Computed values

Q: What does DFT (r2SCAN) give for tetragonal Mn-Ag-Au compound Mn₂AgAu₉ (space group #123)?
A: The average volume per atom is 17.2 Å³ per atom.

Q: What does MACE-MPA-0 (machine-learned potential) give for NbW6 (space group C2/m)?
A: The average volume per atom is 16.3 Å³ per atom.